Simulation summary

## Sr$_2$AgCu$_2$V$_3$O$_{12}$ in I4$_1$/a, temperature: 400
Boltzmann equation in r2SCAN+U results
remark: without scattering by spins
average lattice thermal conductivity at 400 K from the Boltzmann transport equation with r2SCAN+U: 1.05 W/(m K)
smallest principal value of the lattice thermal conductivity tensor at 400 K from the Boltzmann transport equation with r²SCAN+U: 0.91 W/(m K)
κ$_L$,max/κ$_L$,min at 400 K from the r²SCAN+U phonon BTE: 1.23